First-principles data

According to r2SCAN shifted to the HSE06 gap, monoclinic Pu2CaSr3N6 in C2/m, #12 has a theoretical onset above band gap of 0.00 eV, an onset of direct absorption at 10 per μm of 1.93 eV, a direct absorption at 589 nm of 10 per μm and an efficiency of an ideal solar cell 0.5 μm thick by direct absorption of 31.0 %.
According to r2SCAN shifted to the HSE06 gap, rhombohedral Np3PaNa3S8 in R-3m, #166 has a theoretical onset above band gap of 0.12 eV, an onset of direct absorption at 10 per μm of 2.31 eV, a direct absorption at 589 nm of 8.2 per μm and an efficiency of an ideal solar cell 0.5 μm thick by direct absorption of 28.4 %.
At the r2SCAN shifted to the HSE06 gap level, tetragonal SnPbCa4 in P4/mmm, #123 shows a theoretical onset above band gap of 0.24 eV, an onset of direct absorption at 10 per μm of 1.45 eV, a direct absorption at 589 nm of 29 per μm and an efficiency of an ideal solar cell 0.5 μm thick by direct absorption of 24.4 %.
According to r2SCAN+U shifted to the HSE06 gap, tetragonal Mo2PaSrO8 in I-4, #82 has a theoretical onset above band gap of 0.03 eV, an onset of direct absorption at 10 per μm of 1.86 eV, a direct absorption at 589 nm of 23 per μm and an efficiency of an ideal solar cell 0.5 μm thick by direct absorption of 32.0 %.
According to r2SCAN+rVV10 shifted to the HSE06 gap, orthorhombic YAsTe in Pnma, #62 has a theoretical onset above band gap of 0.06 eV, a direct absorption at 589 nm of 31 per μm and an efficiency of an ideal solar cell 0.5 μm thick by direct absorption of 17.1 %.
According to r2SCAN+U+rVV10 shifted to the HSE06 gap, monoclinic MnAgBrCl6 in C2, #5 has a theoretical onset above band gap of 0.08 eV, an onset of direct absorption at 10 per μm of 2.00 eV, a direct absorption at 589 nm of 11 per μm and an efficiency of an ideal solar cell 0.5 μm thick by direct absorption of 30.2 %.
According to r2SCAN shifted to the HSE06 gap, Ac5Ta2O12 in C2/m has a theoretical onset above band gap of 0.03 eV, an onset of direct absorption at 10 per μm of 1.76 eV, a direct absorption at 589 nm of 0.037 per μm and an efficiency of an ideal solar cell 0.5 μm thick by direct absorption of 11.4 %.
According to r2SCAN+rVV10 shifted to the HSE06 gap, C19H12BrN3O2 in P-1 has a theoretical onset above band gap of 0.43 eV, an onset of direct absorption at 10 per μm of 2.83 eV, a direct absorption at 589 nm of 0.00 per μm and an efficiency of an ideal solar cell 0.5 μm thick by direct absorption of 9.1 %.
According to r2SCAN+rVV10 shifted to the HSE06 gap, tetragonal Ca2Ba2Sb2O in I4/mmm, #139 has a theoretical onset above band gap of 0.02 eV, an onset of direct absorption at 10 per μm of 2.52 eV, a direct absorption at 589 nm of 6.9 per μm and an efficiency of an ideal solar cell 0.5 μm thick by direct absorption of 29.9 %.
At the r2SCAN+rVV10 shifted to the HSE06 gap level, monoclinic Rb4AsH in C2/c, #15 shows a theoretical onset above band gap of 0.13 eV, an onset of direct absorption at 10 per μm of 1.24 eV, a direct absorption at 589 nm of 20 per μm and an efficiency of an ideal solar cell 0.5 μm thick by direct absorption of 25.8 %.
At the r2SCAN+rVV10 shifted to the HSE06 gap level, orthorhombic AuCeBaSe3 in Cmcm, #63 shows a theoretical onset above band gap of 0.36 eV, an onset of direct absorption at 10 per μm of 3.75 eV, a direct absorption at 589 nm of 0.00 per μm and an efficiency of an ideal solar cell 0.5 μm thick by direct absorption of 6.3 %.
According to r2SCAN+U shifted to the HSE06 gap, tetragonal Mn5Sr5O13 in P4/m, #83 has a theoretical onset above band gap of 0.01 eV, an onset of direct absorption at 10 per μm of 2.35 eV, a direct absorption at 589 nm of 3.1 per μm and an efficiency of an ideal solar cell 0.5 μm thick by direct absorption of 21.7 %.
According to r2SCAN shifted to the HSE06 gap, monoclinic Zr2HfMg3N6 in C2/m, #12 has a theoretical onset above band gap of 1.09 eV, an onset of direct absorption at 10 per μm of 3.23 eV, a direct absorption at 589 nm of 0.00 per μm and an efficiency of an ideal solar cell 0.5 μm thick by direct absorption of 2.2 %.
At the r2SCAN+rVV10 shifted to the HSE06 gap level, monoclinic RhBa4AsI2 in P2/m, #10 shows a theoretical onset above band gap of 0.34 eV, an onset of direct absorption at 10 per μm of 1.87 eV, a direct absorption at 589 nm of 19 per μm and an efficiency of an ideal solar cell 0.5 μm thick by direct absorption of 22.7 %.
At the r2SCAN+rVV10 shifted to the HSE06 gap level, tetragonal Ag2CaSiTe4 in I-42m, #121 shows a theoretical onset above band gap of 0.22 eV, an onset of direct absorption at 10 per μm of 2.48 eV, a direct absorption at 589 nm of 0.72 per μm and an efficiency of an ideal solar cell 0.5 μm thick by direct absorption of 18.3 %.
At the r2SCAN shifted to the HSE06 gap level, monoclinic RuInSr2O6 in C2/m, #12 shows a theoretical onset above band gap of 0.15 eV, an onset of direct absorption at 10 per μm of 3.04 eV, a direct absorption at 589 nm of 0.00 per μm and an efficiency of an ideal solar cell 0.5 μm thick by direct absorption of 7.3 %.